formula & symmetry & system & theory & result \\
\hline
Ti7Mn8Ga & Pm-3m, cubic & double counting: fixed, bands: r2scan, kelvin: 600 & r²SCAN+DMFT at 600 K with a fixed double counting, paramagnetic & paramagnet's gap by DMFT 0.0 eV; paramagnet's largest lasting local moment along one axis by DMFT 0.53 μB; largest instantaneous local moment along one axis by DMFT 1.93 μB \\
KNbTe2 & R-3m, rhombohedral & double counting: fixed, bands: pbesol, kelvin: 600 & PBEsol+DMFT at 600 K with a fixed double counting, paramagnetic & paramagnet's gap by DMFT 0.0 eV; mass enhancement by DMFT 1.90; electronic heat capacity coefficient γ by DMFT, per formula unit 9.8 mJ/(mol K²); paramagnet's largest lasting local moment along one axis by DMFT 1.10 μB; largest instantaneous local moment along one axis by DMFT 2.10 μB \\
VMo3 & Fm-3m, cubic & - & r²SCAN+DMFT at 600 K with a fixed double counting, paramagnetic & paramagnet's gap by DMFT 0.0 eV; mass enhancement by DMFT 1.10; electronic heat capacity coefficient γ by DMFT, per formula unit 5.2 mJ/(mol K²); instantaneous local moment by DMFT 1.781 μB; lasting local moment by DMFT 0.07 μB \\
Fe2NiPdAl4 & R-3m, rhombohedral & double counting: fixed, bands: pbesol, kelvin: 600 & PBEsol+DMFT at 600 K with a fixed double counting, paramagnetic & paramagnet's gap by DMFT 0.0 eV; mass enhancement by DMFT 1.99; electronic heat capacity coefficient γ by DMFT, per formula unit 22.6 mJ/(mol K²); paramagnet's largest lasting local moment along one axis by DMFT 0.65 μB; largest instantaneous local moment along one axis by DMFT 1.73 μB \\
Fe3Ni2 & P4/mmm, tetragonal & - & PBEsol+DMFT at 600 K with a fixed double counting, paramagnetic & paramagnet's gap by DMFT 0.0 eV; largest instantaneous local moment along one axis by DMFT 2.56 μB; paramagnet's largest lasting local moment along one axis by DMFT 2.17 μB \\
MnSi2 & P4/mmm & double counting: fixed, bands: pbesol, kelvin: 600 & PBEsol+DMFT at 600 K with a fixed double counting, paramagnetic & paramagnet's gap by DMFT 0.0 eV; mass enhancement by DMFT 1.53; electronic heat capacity coefficient γ by DMFT, per formula unit 11.6 mJ/(mol K²); paramagnet's largest lasting local moment along one axis by DMFT 0.47 μB; largest instantaneous local moment along one axis by DMFT 1.83 μB \\
Ca2MnAl3 & P4332 & - & PBEsol+DMFT at 600 K with a fixed double counting, paramagnetic & paramagnet's gap by DMFT 0.0 eV; largest instantaneous local moment along one axis by DMFT 3.46 μB; paramagnet's largest lasting local moment along one axis by DMFT 3.30 μB \\